DFT results

MgAgIn2 in R-3m | DFT-r2SCAN | Vzz at the Mg nucleus: -0.49 ×10²¹ V/m² | EFG asymmetry (Mg): 0.00 | magnitude of the Mg quadrupole coupling constant: 2.35 MHz | maximum magnesium nuclear quadrupole resonance (NQR) frequency: 0.704 MHz | Vzz at the Ag nucleus: -3.45 ×10²¹ V/m² | EFG asymmetry (Ag): 0.00
LaNi2Ir in R3m | DFT-r2SCAN | Vzz at the La nucleus: -9.04 ×10²¹ V/m² | EFG asymmetry (La): 0.00 | magnitude of the La quadrupole coupling constant: 45.0 MHz | maximum lanthanum nuclear quadrupole resonance (NQR) frequency: 9.65 MHz
Lu3Al2 in P42/mnm | DFT-r2SCAN | Vzz at the Al nucleus: 1.35 ×10²¹ V/m² | EFG asymmetry (Al): 0.47 | magnitude of the Al quadrupole coupling constant: 4.77 MHz | maximum aluminum nuclear quadrupole resonance (NQR) frequency: 1.38 MHz
Ag2Cl6CsLa in C2/c, #15 | r2SCAN+rVV10 | Vzz at the Cs nucleus: -5.81 ×10²¹ V/m² | EFG asymmetry (Cs): 0.63 | magnitude of the Cs quadrupole coupling constant: 0.482 MHz | maximum cesium nuclear quadrupole resonance (NQR) frequency: 0.099 MHz | Vzz at the Ag nucleus: 9.03 ×10²¹ V/m² | EFG asymmetry (Ag): 0.38
BaP2Se8Sn in P-3, #147 | r2SCAN+rVV10 | Vzz at the P nucleus: -2.09 ×10²¹ V/m² | EFG asymmetry (P): 0.00
Br5HgLiNa2 in Cmc2_1, #36 | r2SCAN+rVV10 | Vzz at the Li nucleus: 0.063 ×10²¹ V/m² | EFG asymmetry (Li): 0.94 | magnitude of the Li quadrupole coupling constant: 0.061 MHz | maximum lithium nuclear quadrupole resonance (NQR) frequency: 0.035 MHz
AgO5RhSr2 in Cmcm, #63 | DFT-r2SCAN | Vzz at the Ag nucleus: -1.98 ×10²¹ V/m² | EFG asymmetry (Ag): 0.44 | Vzz at the Sr nucleus: -8.02 ×10²¹ V/m² | EFG asymmetry (Sr): 0.29 | magnitude of the Sr quadrupole coupling constant: 59.2 MHz | maximum strontium nuclear quadrupole resonance (NQR) frequency: 9.79 MHz
K2TlGa3F12 in R-3m | DFT-r2SCAN | Vzz at the K nucleus: -1.55 ×10²¹ V/m² | EFG asymmetry (K): 0.00 | magnitude of the K quadrupole coupling constant: 2.26 MHz | maximum potassium nuclear quadrupole resonance (NQR) frequency: 1.13 MHz | Vzz at the Tl nucleus: 5.94 ×10²¹ V/m² | EFG asymmetry (Tl): 0.00
Hf2RuTa2 in I4/mmm, #139 | DFT-r2SCAN | Vzz at the Hf nucleus: -4.15 ×10²¹ V/m² | EFG asymmetry (Hf): 0.00 | magnitude of the Hf quadrupole coupling constant: 339 MHz | maximum hafnium nuclear quadrupole resonance (NQR) frequency: 72.6 MHz | Vzz at the Ta nucleus: 17.3 ×10²¹ V/m² | EFG asymmetry (Ta): 0.00
ScPd5Zn2 in I4/mmm | DFT-r2SCAN | Vzz at the Sc nucleus: -0.68 ×10²¹ V/m² | EFG asymmetry (Sc): 0.00 | magnitude of the Sc quadrupole coupling constant: 3.60 MHz | maximum scandium nuclear quadrupole resonance (NQR) frequency: 0.772 MHz | Vzz at the Zn nucleus: -2.05 ×10²¹ V/m² | EFG asymmetry (Zn): 0.00
Ba2BrFO in P3m1, #156 | r2SCAN+rVV10 | Vzz at the O nucleus: -1.46 ×10²¹ V/m² | EFG asymmetry (O): 0.00 | magnitude of the O quadrupole coupling constant: 0.907 MHz | maximum oxygen nuclear quadrupole resonance (NQR) frequency: 0.272 MHz | Vzz at the Br nucleus: 3.29 ×10²¹ V/m² | EFG asymmetry (Br): 0.00
Ga2PdTb in Cmcm, #63 | DFT-r2SCAN | Vzz at the Pd nucleus: -4.27 ×10²¹ V/m² | EFG asymmetry (Pd): 0.77 | magnitude of the Pd quadrupole coupling constant: 68.2 MHz | maximum palladium nuclear quadrupole resonance (NQR) frequency: 18.7 MHz | Vzz at the Ga nucleus: 3.87 ×10²¹ V/m² | EFG asymmetry (Ga): 0.24
IPbTeTl in R3m, #160 | r2SCAN+rVV10 | Vzz at the I nucleus: 8.30 ×10²¹ V/m² | EFG asymmetry (I): 0.00 | magnitude of the I quadrupole coupling constant: 138 MHz | maximum iodine nuclear quadrupole resonance (NQR) frequency: 41.4 MHz
AcO6PuRh in P312, #149 | r2SCAN+U | Vzz at the Rh nucleus: -3.97 ×10²¹ V/m² | EFG asymmetry (Rh): 0.00 | Vzz at the Ac nucleus: -40.0 ×10²¹ V/m² | EFG asymmetry (Ac): 0.00 | Vzz at the O nucleus: 6.78 ×10²¹ V/m² | EFG asymmetry (O): 0.79
LaPtY2 in Pnma, #62 | DFT-r2SCAN | Vzz at the La nucleus: -7.02 ×10²¹ V/m² | EFG asymmetry (La): 0.73 | magnitude of the La quadrupole coupling constant: 35.0 MHz | maximum lanthanum nuclear quadrupole resonance (NQR) frequency: 7.07 MHz | Vzz at the Y nucleus: 5.62 ×10²¹ V/m² | EFG asymmetry (Y): 0.65
Ir2LaTiZr in I-4m2, #119 | DFT-r2SCAN | Vzz at the La nucleus: 8.00 ×10²¹ V/m² | EFG asymmetry (La): 0.00 | magnitude of the La quadrupole coupling constant: 39.8 MHz | maximum lanthanum nuclear quadrupole resonance (NQR) frequency: 8.54 MHz | Vzz at the Zr nucleus: 9.97 ×10²¹ V/m² | EFG asymmetry (Zr): 0.00
Hf6Pd7Ga16 in Fm-3m | DFT-r2SCAN | Vzz at the Hf nucleus: 8.26 ×10²¹ V/m² | EFG asymmetry (Hf): 0.00 | magnitude of the Hf quadrupole coupling constant: 673 MHz | maximum hafnium nuclear quadrupole resonance (NQR) frequency: 144 MHz
CaRb2Te4Th in P2/m, #10 | r2SCAN+rVV10 | Vzz at the Ca nucleus: 0.58 ×10²¹ V/m² | EFG asymmetry (Ca): 0.26 | magnitude of the Ca quadrupole coupling constant: 0.569 MHz | maximum calcium nuclear quadrupole resonance (NQR) frequency: 0.121 MHz | Vzz at the Th nucleus: -13.2 ×10²¹ V/m² | EFG asymmetry (Th): 0.55
Ge2IrLaRh in P4/nmm, #129 | DFT-r2SCAN | Vzz at the La nucleus: 5.37 ×10²¹ V/m² | EFG asymmetry (La): 0.00 | magnitude of the La quadrupole coupling constant: 26.7 MHz | maximum lanthanum nuclear quadrupole resonance (NQR) frequency: 5.73 MHz | EFG asymmetry (Rh): 0.00
Fe2Ga3Y in Cmcm, #63 | DFT-r2SCAN | Vzz at the Y nucleus: -6.57 ×10²¹ V/m² | EFG asymmetry (Y): 0.21 | Vzz at the Fe nucleus: -5.12 ×10²¹ V/m² | EFG asymmetry (Fe): 0.40
Ag3MgSn2 in Cmcm, #63 | DFT-r2SCAN | Vzz at the Mg nucleus: -1.27 ×10²¹ V/m² | EFG asymmetry (Mg): 0.52 | magnitude of the Mg quadrupole coupling constant: 6.10 MHz | maximum magnesium nuclear quadrupole resonance (NQR) frequency: 1.75 MHz | Vzz at the Sn nucleus: -8.65 ×10²¹ V/m² | EFG asymmetry (Sn): 0.94
NiRuTaZn in I-4m2, #119 | DFT-r2SCAN | Vzz at the Ta nucleus: -1.83 ×10²¹ V/m² | EFG asymmetry (Ta): 0.00 | magnitude of the Ta quadrupole coupling constant: 140 MHz | maximum tantalum nuclear quadrupole resonance (NQR) frequency: 30.1 MHz | Vzz at the Ni nucleus: -0.24 ×10²¹ V/m² | EFG asymmetry (Ni): 0.00
K4Ba2GeP4 in Cc | r2SCAN+rVV10 | Vzz at the Ge nucleus: -2.21 ×10²¹ V/m² | EFG asymmetry (Ge): 0.70 | magnitude of the Ge quadrupole coupling constant: 10.5 MHz | maximum germanium nuclear quadrupole resonance (NQR) frequency: 1.68 MHz
Ba2IrAuN in P4/mmm | r2SCAN+rVV10 | Vzz at the Ba nucleus: -21.4 ×10²¹ V/m² | EFG asymmetry (Ba): 0.12 | magnitude of the Ba quadrupole coupling constant: 122 MHz | maximum barium nuclear quadrupole resonance (NQR) frequency: 61.3 MHz | Vzz at the N nucleus: -4.20 ×10²¹ V/m² | EFG asymmetry (N): 0.00
Ca2MgNSn in P4/mmm, #123 | DFT-r2SCAN | Vzz at the Ca nucleus: -5.46 ×10²¹ V/m² | EFG asymmetry (Ca): 0.07 | magnitude of the Ca quadrupole coupling constant: 5.39 MHz | maximum calcium nuclear quadrupole resonance (NQR) frequency: 1.15 MHz | Vzz at the Mg nucleus: -5.63 ×10²¹ V/m² | EFG asymmetry (Mg): 0.00
AcS4SbTl2 in Imma, #74 | r2SCAN+rVV10 | Vzz at the Ac nucleus: -28.1 ×10²¹ V/m² | EFG asymmetry (Ac): 0.29 | Vzz at the Sb nucleus: -2.34 ×10²¹ V/m² | EFG asymmetry (Sb): 0.90 | magnitude of the Sb quadrupole coupling constant: 30.8 MHz | maximum antimony nuclear quadrupole resonance (NQR) frequency: 8.27 MHz
La2Ni4AgSn3 in P-4m2 | DFT-r2SCAN | Vzz at the La nucleus: -3.26 ×10²¹ V/m² | EFG asymmetry (La): 0.43 | magnitude of the La quadrupole coupling constant: 16.2 MHz | maximum lanthanum nuclear quadrupole resonance (NQR) frequency: 3.41 MHz | Vzz at the Ag nucleus: 7.31 ×10²¹ V/m² | EFG asymmetry (Ag): 0.00
Al6TaTi in P4/mmm, #123 | DFT-r2SCAN | Vzz at the Ti nucleus: -2.48 ×10²¹ V/m² | EFG asymmetry (Ti): 0.00 | magnitude of the Ti quadrupole coupling constant: 14.8 MHz | maximum titanium nuclear quadrupole resonance (NQR) frequency: 3.18 MHz | Vzz at the Ta nucleus: -21.1 ×10²¹ V/m² | EFG asymmetry (Ta): 0.00
CoFe2NPd in P4/mmm, #123 | DFT-r2SCAN | Vzz at the N nucleus: -0.56 ×10²¹ V/m² | EFG asymmetry (N): 0.00 | magnitude of the N quadrupole coupling constant: 0.274 MHz | maximum nitrogen nuclear quadrupole resonance (NQR) frequency: 0.206 MHz
AlCl5NP in P-1, #2 | r2SCAN+rVV10 | Vzz at the Al nucleus: 1.32 ×10²¹ V/m² | EFG asymmetry (Al): 0.54 | magnitude of the Al quadrupole coupling constant: 4.67 MHz | maximum aluminum nuclear quadrupole resonance (NQR) frequency: 1.33 MHz | Vzz at the P nucleus: -7.14 ×10²¹ V/m² | EFG asymmetry (P): 0.26
Ga4GeSe7 in Pc | r2SCAN+rVV10 | Vzz at the Ge nucleus: -7.53 ×10²¹ V/m² | EFG asymmetry (Ge): 0.70 | magnitude of the Ge quadrupole coupling constant: 35.7 MHz | maximum germanium nuclear quadrupole resonance (NQR) frequency: 5.71 MHz
As2Ba6P in P2_1/c, #14 | r2SCAN+rVV10 | Vzz at the As nucleus: 3.30 ×10²¹ V/m² | EFG asymmetry (As): 0.47 | magnitude of the As quadrupole coupling constant: 24.8 MHz | maximum arsenic nuclear quadrupole resonance (NQR) frequency: 12.9 MHz | Vzz at the P nucleus: 2.71 ×10²¹ V/m² | EFG asymmetry (P): 0.35